First-principles data

formula	symmetry	theory	remark	result
Y5Ir3	P4/ncc	DFT-r2SCAN	-	volume of the unit cell (32 atoms) 756.5 Å³
Al2In4NAs5	P3m1	DFT-PBEsol	-	volume of the unit cell (Z = 1) 288.9 Å³
MnCo6O8	Fm-3m	PET-OMat-S (machine-learned potential)	not the ground state	volume of the unit cell (Z = 4) 625.0 Å³
SiSSe	P3m1	CHGNet 0.3.0+D3(BJ) (machine-learned potential)	-	volume of the unit cell 57.70 Å³; number of formula units Z 1; volume per atom 19.23 Å³
ScLaO3	C2/c	DFT-PBEsol	-	volume of the unit cell (Z = 8) 524.8 Å³
Ni5Pd	P-6m2	PET-OMat-S (machine-learned potential)	-	volume of the unit cell 70.28 Å³; number of atoms in the cell 6
AlGaRb2O4	I-4	DFT-PBEsol	-	volume of the unit cell 252.0 Å³; number of formula units Z 2; volume per atom 15.75 Å³
ordered Sn0.5Ge0.5O2	Cmmm	rigid-ion Morse (force field)	-	volume of the unit cell 127.6 Å³; number of atoms in the cell 12
FePt3Ni8	P2/m	DFT-PBEsol	-	volume of the unit cell (Z = 1) 140.8 Å³
NbHf2Ge2	P4/mbm	DFT-r2SCAN	-	volume of the unit cell 180.1 Å³; number of atoms in the cell 10; volume per atom 18.01 Å³
Cu2Y	Imma	PBE0	-	volume of the unit cell (12 atoms) 218.4 Å³
Ti4HfC2N3	R3m	DFT-PBEsol	-	volume of the unit cell (hexagonal axes) 300.3 Å³; number of atoms in the cell 30
As2SSe2	C2/m	HSE06+D3(BJ)	-	volume of the unit cell 436.0 Å³; number of formula units Z 4
BiBa2H	Pnma	r2SCAN+rVV10	-	volume of the unit cell 504.5 Å³; number of formula units Z 4; volume per atom 31.53 Å³
AlIn5N6	P3m1	PBEsol+D3	-	volume of the unit cell 177.5 Å³; number of atoms in the cell 12
SnLi2Te3	Imm2	DFT-HSE06	-	volume of the unit cell 389.2 Å³; number of formula units Z 2; volume per atom 32.44 Å³
ZrHfSe3Te	P2_1/m	PBE+D3(BJ)	-	volume of the unit cell (12 atoms) 306.0 Å³
In2CuAg2	I4/mmm	DFT-PBEsol	-	volume of the unit cell 184.7 Å³; number of atoms in the cell 10; volume per atom 18.47 Å³
InY3N4	Pmmm	DFT-PBEsol	-	volume of the unit cell 111.3 Å³; number of formula units Z 1
CuAuBr6	P-3	DFT-PBEsol	-	volume of the unit cell (Z = 3) 625.8 Å³
cubic perovskite strontium stannate	-	DFT-HSE06	-	volume of the unit cell (Z = 1) 66.90 Å³; volume per atom 13.38 Å³
AlPt2NaO6	Cmcm	r2SCAN+rVV10	-	volume of the unit cell (40 atoms) 514.0 Å³
Ga2BSbP2	P1	PET-MAD-S 1.6 (machine-learned potential)	-	volume of the unit cell 228.6 Å³; number of atoms in the cell 12
Si2NH7	P2_1	r2SCAN+D4	-	volume of the unit cell (Z = 2) 227.0 Å³